Calculated properties

glassy Si4N2O5, O-site F (F_O) by HSE06 (remark: this method failed its lab check in oxides; a learned potential made the glass; HSE06 spreads holes too much in silica) → σ[ε(0/-1)] over sites, level referenced to the VBM 0.67 eV
glassy Hf2Si2N2O5, C at an interstitial site (C_i) by HSE06 (remark: this method failed its lab check in oxides; a learned potential made the glass) → σ[ε(0/-2)] over sites, level referenced to the VBM 0.51 eV, σ[ε(+2/-2)] over sites, level referenced to the VBM 0.31 eV
amorphous MgAl2O4, N on O's site by HSE06 (remark: this method failed its lab check; a learned potential made the glass) → σ[ε(+1/0)] over sites, level referenced to the VBM 0.33 eV, σ[ε(0/-1)] over sites, level referenced to the VBM 0.41 eV, σ[ε(+1/-1)] over sites, level referenced to the VBM 0.31 eV
glassy ZrO2, K at an interstitial site (K_i) by HSE06 (remark: this method failed its lab check; a learned potential made the glass; the carrier often lies away from the defect) → σ[ε(+1/0)] over sites, level referenced to the VBM 0.21 eV
glassy WO3, electrons trapped by the film itself by HSE06 (remark: this method failed its lab check; a learned potential made the glass; often metastable) → σ[ε(-1/-2)] over sites, level referenced to the VBM 0.17 eV
glassy Ta2O5, Zn at an interstitial site (Zn_i) by HSE06 (remark: this method failed its lab check; a learned potential made the glass) → σ[ε(+2/0)] over sites, level referenced to the VBM 0.15 eV
glassy Y2O3, Y-site Gd (Gd_Y) by HSE06 (remark: this method failed its lab check; a learned potential made the glass; the carrier often lies away from the defect) → σ[ε(0/-1)] over sites, level referenced to the VBM 0.19 eV
glassy Ga2O3, Ga-site Mo (Mo_Ga) by HSE06 (remark: this method failed its lab check; a learned potential made the glass) → σ[ε(+3/+2)] over sites, level referenced to the VBM 0.40 eV, σ[ε(+2/+1)] over sites, level referenced to the VBM 0.40 eV, σ[ε(+1/0)] over sites, level referenced to the VBM 0.11 eV
glassy Al3NO3, Al-site Au (Au_Al) by HSE06 (remark: this method failed its lab check in oxides; a learned potential made the glass) → σ[ε(0/-1)] over sites, level referenced to the VBM 0.47 eV, σ[ε(-1/-2)] over sites, level referenced to the VBM 0.40 eV, σ[ε(0/-2)] over sites, level referenced to the VBM 0.40 eV
glassy In2O3, In-site Mg (Mg_In) by HSE06 (remark: this method failed its lab check; a learned potential made the glass) → σ[ε(0/-1)] over sites, level referenced to the VBM 0.22 eV
hydrogenated amorphous silicon, with 10% H, Si-site Al (Al_Si) by HSE06 (remark: this method failed its lab check in oxides; a learned potential made the glass; the carrier often lies away from the defect) → σ[ε(0/-1)] over sites, level referenced to the VBM 0.15 eV
glassy InGaZnO4, Zn-site Sr (Sr_Zn) by HSE06 (remark: this method failed its lab check; a learned potential made the glass; the carrier often lies away from the defect) → σ[ε(+1/0)] over sites, level referenced to the VBM 0.18 eV
amorphous Sc2O3, interstitial H by HSE06 (remark: this method failed its lab check; a learned potential made the glass) → σ[ε(+1/0)] over sites, level referenced to the VBM 0.15 eV, σ[ε(0/-1)] over sites, level referenced to the VBM 0.43 eV, σ[ε(+1/-1)] over sites, level referenced to the VBM 0.23 eV
glassy SiN1.333, Cu at an interstitial site (Cu_i) by HSE06 (remark: this method failed its lab check in oxides; a learned potential made the glass) → σ[ε(+1/0)] over sites, level referenced to the VBM 0.44 eV, σ[ε(0/-1)] over sites, level referenced to the VBM 0.37 eV, σ[ε(+1/-1)] over sites, level referenced to the VBM 0.40 eV
glassy TiO2, native Ti interstitial (Ti_i) by HSE06 (remark: this method failed its lab check; a learned potential made the glass) → σ[ε(+4/+3)] over sites, level referenced to the VBM 0.33 eV